DFT-r2SCAN run on NaSi2N3 (Cmc2_1, no. 36) finished: elastic constant (C44) = 142 GPa, elastic constant (C55) = 96.5 GPa, elastic constant (C66) = 98.5 GPa
DFT-r2SCAN run on NiGeS (Pca2_1, no. 29) finished: elastic constant (C11) = 273 GPa, elastic constant (C12) = 52.9 GPa, elastic constant (C13) = 51.1 GPa, elastic constant (C22) = 279 GPa, elastic constant (C23) = 44.1 GPa, elastic constant (C33) = 279 GPa
DFT-r2SCAN run on BiRhTe (Pmn2_1, no. 31) finished: elastic constant (C11) = 149 GPa, elastic constant (C12) = 82.8 GPa, elastic constant (C13) = 54.9 GPa, elastic constant (C22) = 143 GPa, elastic constant (C23) = 64.4 GPa, elastic constant (C33) = 198 GPa
r2SCAN+rVV10 run on Ag2HgGeTe4 (I-4, no. 82) finished: elastic constant (C16) = -0.1 GPa